Na2CaMgSb2 (Pmc21) by r2SCAN+rVV10 => unit cell volume 330.6 Å³, number of atoms in the cell 12
InGa₃Sb₄ (R3m) by PBE => unit cell volume (hexagonal axes) 759.1 Å³, number of formula units Z 3
PdB (Cmcm) by CHGNet 0.3.0 (machine-learned potential) => unit cell volume 85.82 Å³, number of atoms in the cell 8
MoReIr₂ (Cmcm) by r²SCAN => unit cell volume (Z = 4) 231.8 Å³